Calculated properties

AlB4O6N (F-43m, #216); PBE; theoretical density: 3.24 g cm⁻³; energy relative to the most stable decomposition products: -18 meV/atom; cohesion energy: 6.72 eV/atom
WC-type zirconium monotelluride; r2SCAN+rVV10; theoretical density: 7.57 g cm⁻³; energy relative to the most stable decomposition products: -52 meV/atom; cohesion energy: 5.32 eV/atom; density of states at the Fermi energy: 0.12 per eV per atom